DFT results

Formula	Symmetry	System	Functional	Remark	Result
Al7C3N3	P63mc, no. 186	-	DFT-r2SCAN	-	hyperbolic window width 0.62 eV; average interband ε₂ between 800 and 2500 nm 0.73
K2Al2O3F2	C2/m	-	DFT-r2SCAN	-	formation energy per atom -3.1 eV per atom
Cu2ZnSiS4	Pmn21, no. 31	-	DFT-r2SCAN	-	electron effective mass m* 0.30 mₑ
YFe4Zn	F-43m, no. 216	-	DFT-r2SCAN	-	V/N 15 Å^3/atom
SrLa3Y2Te6	C2/m, no. 12	-	r2SCAN+rVV10	-	main component Vzz of the EFG tensor at Sr 0.82 ×10²¹ V/m²; asymmetry parameter η of the Sr EFG tensor 0.25; unsigned quadrupole coupling constant (QCC) of Sr 6.01 MHz; maximum strontium nuclear quadrupole resonance (NQR) frequency 0.997 MHz; main component Vzz of the EFG tensor at Y -0.67 ×10²¹ V/m²; asymmetry parameter η of the Y EFG tensor 0.06
Li4ZnCl6	Cc, no. 9	-	DFT-r2SCAN	-	me* at 18° from the ab-plane normal 0.45 mₑ; conduction-band effective mass along b 0.53 mₑ; effective electron mass at 18° to the a direction 0.55 mₑ
Mg8TiMo15O32	C2/m, no. 12	-	r2SCAN+U	-	formation energy per atom -2.3 eV per atom
Ta2Ni3S8	Pbam, no. 55	substitutional chlorine on the sulfur site, 4h position, fractional coordinates 0.08, 0.36, 0.5	DFT-HSE06	further charges may be stable	E(+/0) - E_VBM 0.62 eV; E_CBM - E(+/0) 0.46 eV
dolomite-type SrSn(BO3)2	R-3, no. 148	600 K	DFT-r2SCAN	-	lattice contribution to the thermal conductivity along a within one grain of size 100 nm 3.5 W/(m·K); lattice contribution to the thermal conductivity along b within one grain of size 100 nm 3.5 W/(m·K); lattice thermal conductivity along the c axis within a single 100 nm grain 2.0 W/(m·K)
cubic Sr2WCdO6	-	-	M06-HF	-	calculated electronic band gap 11.0 eV
LiBC4N4	P-43m, no. 215	-	DFT-r2SCAN	-	B0 30 GPa
La2MgAl3	R-3m, no. 166	-	DFT-r2SCAN	-	DOS at EF 0.52 per eV per atom
Na3Ca4(PO4)3(TeO3)	P63, no. 173	-	r2SCAN + spin-orbit coupling	-	VB spin splitting 3 meV; energy separation of the spin-split conduction bands 20 meV; spin-splitting parameter α of the conduction band 0.13 eV Å
a-Se-As-Ga (15 at.% As and 6 at.% Ga, balance Se)	-	-	a learned potential	-	ρ 4.239 g cm⁻³; total atom concentration 32.81 atoms/nm³; mean coordination number (MCN) 2.295
CaIrAs	P213, no. 198	-	DFT-r2SCAN	-	volume-specific absorption cross-section σ_abs/V of a small sphere in H₂O (400–700 nm) 16 μm²/μm³; volume-specific absorption cross-section σ_abs/V of a small sphere in H₂O (700–1350 nm) 6.2 μm²/μm³
Sc5Ge3(0001) (P63/mcm)/Bi2Se3(0001) (R-3m) interface	-	-	r2SCAN+rVV10	this method failed a lab check: work of separation	separation work 2.39 J m⁻²